First-principles data

| Compound | Symmetry | Theory | Cell volume [Å³] | Number of atoms in the cell |
|---|---|---|---|---|
| MgCu2SiSTe3 | Cm | MACE-MPA-0 (machine-learned potential) | 416.8 | 16 |